r2SCAN meta-GGA predicts that Ta2Nb3C4 in C2/m, No. 12 has an elastic constant C46 of -18.2 GPa. r2SCAN meta-GGA gives LaMg11Pt in C2/m an elastic constant C46 of -1.1 GPa. r2SCAN+rVV10 predicts that ordered Ba0.75Ca0.25Te in P2/c, No. 13 has an elastic constant C11 of 59.6 GPa, an elastic constant C12 of 17.9 GPa, an elastic constant C13 of 25.5 GPa, an elastic constant C22 of 59.0 GPa, an elastic constant C23 of 25.5 GPa and an elastic constant C33 of 51.2 GPa. r2SCAN meta-GGA predicts that Sr4Pd3Ag in Pmm2 has an elastic constant C44 of 25.5 GPa, an elastic constant C55 of 19.1 GPa and an elastic constant C66 of 24.4 GPa. r2SCAN meta-GGA predicts that Mg4Rh2In3 in C2/m, No. 12 has an elastic constant C46 of -12.1 GPa. r2SCAN meta-GGA gives Fe2As3Se in Pm an elastic constant C11 of 275 GPa, an elastic constant C12 of 104 GPa, an elastic constant C13 of 56.7 GPa, an elastic constant C22 of 123 GPa, an elastic constant C23 of 28.5 GPa and an elastic constant C33 of 324 GPa. r2SCAN meta-GGA predicts that Ba2Au3Al in Pmm2, No. 25 has an elastic constant C11 of 52.8 GPa, an elastic constant C12 of 36.6 GPa, an elastic constant C13 of 31.6 GPa, an elastic constant C22 of 81.7 GPa, an elastic constant C23 of 50.7 GPa and an elastic constant C33 of 85.6 GPa. r2SCAN meta-GGA gives TaNb2Ir in P4_2/mmc, No. 131 an elastic constant C11 of 471 GPa, an elastic constant C12 of 133 GPa, an elastic constant C13 of 123 GPa, an elastic constant C33 of 479 GPa, an elastic constant C44 of 90.8 GPa and an elastic constant C66 of 94.5 GPa.